Calculated properties

Crystal	Symmetry	System	Method	Remark	Result
Ba5SrTi4O14	Amm2	uniaxial [001] strain of +1%	r2SCAN meta-GGA	-	energy relative to the unstrained cell 0.584 meV/atom; uniaxial stress, positive in tension 1.601 GPa
C3H6N8	P-1	+2% equibiaxial strain in (001), other strain components zero	PET-OMat-S+D3(BJ) (machine-learned potential)	-	energy relative to the unstrained cell 1.186 meV/atom; mean in-plane stress, positive in tension 1.044 GPa
indium oxide	C2/m	uniaxial [100] strain of +3%	DFT (PBEsol)	-	energy relative to the unstrained cell 3.317 meV/atom; uniaxial stress, positive in tension 2.862 GPa
GaAlAsSb	Pmm2	-1% isotropic strain within the (001) plane	LAK	-	energy relative to the unstrained cell 1.520 meV/atom; mean in-plane stress, positive in tension -0.992 GPa
LaAlSeS	Pm	+1.6% isotropic strain within the (001) plane	DFT (PBEsol)	-	energy relative to the unstrained cell 4.454 meV/atom; mean in-plane stress, positive in tension 1.916 GPa
SrPb3S4	R-3m	-1% uniaxial strain along [1-100]	PET-OMAD-S (machine-learned potential)	-	energy relative to the unstrained cell 0.401 meV/atom; uniaxial stress, positive in tension -0.492 GPa
omega-phase niobium	-	+3% [1-100] uniaxial strain, lateral dimensions fixed	PET-OMAD-S (machine-learned potential)	-	energy relative to the unstrained cell 10.61 meV/atom; uniaxial stress, positive in tension 6.444 GPa
tetragonal lanthanum vanadate	-	uniaxial [100] strain of +1%	SOGGA	-	energy relative to the unstrained cell 0.675 meV/atom; uniaxial stress, positive in tension 1.682 GPa
La5As4Sb	I4/mmm	+0.75% biaxial strain in the (001) plane	PET-OMat-S (machine-learned potential)	-	energy relative to the unstrained cell 1.601 meV/atom; mean in-plane stress, positive in tension 1.098 GPa
GaAl2PAs2	I-4m2	-2% uniaxial strain along [001]	r2SCAN meta-GGA	-	energy relative to the unstrained cell 2.311 meV/atom; uniaxial stress, positive in tension -1.632 GPa
α-quartz SiO2	P3221	+1.5% uniaxial strain along [0001], other dimensions held	r2SCAN meta-GGA	-	energy relative to the unstrained cell 0.928 meV/atom; uniaxial stress, positive in tension 1.551 GPa
ordered Sc0.5Ga0.5N	P2/m	+1.2% isotropic strain within the (100) plane	PET-OMAD-S (machine-learned potential)	-	energy relative to the unstrained cell 3.876 meV/atom; mean in-plane stress, positive in tension 4.905 GPa
HfSn2O6	P-31m	+2.4% uniaxial strain along [0001]	r2SCAN meta-GGA	-	energy relative to the unstrained cell 3.556 meV/atom; uniaxial stress, positive in tension 3.985 GPa
C19Cr2Fe3O19Sb2	P-1	-3% uniaxial strain along [010]	r2SCAN+rVV10	-	energy relative to the unstrained cell 0.960 meV/atom; uniaxial stress, positive in tension -0.750 GPa
YSc4Ir5	P4/mmm	+2.4% isotropic strain within the (001) plane	r2SCAN meta-GGA	doubtful: the k-mesh, or the interpolation on it, may be too coarse	energy relative to the unstrained cell 16.48 meV/atom; mean in-plane stress, positive in tension 5.313 GPa
TiSi2O6	C2	+5.4% shear strain between [001] and [010]	rigid-ion Morse (force field)	-	energy relative to the unstrained cell 3.815 meV/atom; shear stress 1.610 GPa
Ag12CuIn3	P4/mmm	uniaxial [110] strain of -2.4%	DFT (PBEsol)	doubtful	energy relative to the unstrained cell 3.882 meV/atom
Na2Ta2Se3S	P3m1	-1% isotropic strain within the (0001) plane	DFT (PBEsol)	-	energy relative to the unstrained cell 2.293 meV/atom; mean in-plane stress, positive in tension -1.797 GPa
gallium(III) telluride	I41md	-0.75% isotropic strain within the (001) plane	DFT-LDA	-	energy relative to the unstrained cell 0.827 meV/atom; mean in-plane stress, positive in tension -0.509 GPa
D019 Ti3Sn	P63/mmc	+1.5% [0001] uniaxial strain, lateral dimensions fixed	DFT (PBEsol)	-	energy relative to the unstrained cell 1.807 meV/atom; uniaxial stress, positive in tension 3.399 GPa
Fe4PtNi	P6/mmm	-1% isotropic strain within the (0001) plane	EAM (force field)	-	energy relative to the unstrained cell 3.331 meV/atom; mean in-plane stress, positive in tension -4.811 GPa
PtSi2O4	P21/c	uniaxial [100] strain of -2%	rev-vdW-DF2	-	energy relative to the unstrained cell 4.242 meV/atom; uniaxial stress, positive in tension -6.183 GPa
CsPbBr3	I4/mcm	-0.8% biaxial strain in the (110) plane	MACE-MPA-0 (machine-learned potential)	-	energy relative to the unstrained cell 0.716 meV/atom; mean in-plane stress, positive in tension -0.342 GPa
ordered Si0.5Ge0.5	P4322	uniaxial [001] strain of +2.4%	GFN1-xTB (tight binding)	-	energy relative to the unstrained cell 3.398 meV/atom; uniaxial stress, positive in tension 2.003 GPa